Simulation summary

When a (100)-oriented surface of B3 MgS (terminated by a half layer of Mg, with S beneath, from the bulk band edges) is calculated with HSE06, the surface EA is 1.62 eV.